With HSE06, we obtain for the (001) face of monoclinic Ca2V2O7(O2) (space group C2/c) (terminated by O over O, from the bulk band edges) a surface electron affinity of 4.32 eV. With HSE06, we obtain for the (010) face of monoclinic Cu2CdSnTe3S (space group Cm) (terminated by CdSnTeS over Cu, from the bulk band edges) a surface electron affinity of 4.50 eV. With HSE06, we obtain for the (11-20) face of hexagonal LaPdP (space group P6_3/mmc) (8.5 Å thick film) a surface electron affinity of 2.88 eV. Calculations on the (001) face of tetragonal Zn2GeSiP4 (space group I-4) (terminated by half a layer of P over ZnSi, from the bulk band edges) with HSE06 yield a surface electron affinity of 4.23 eV.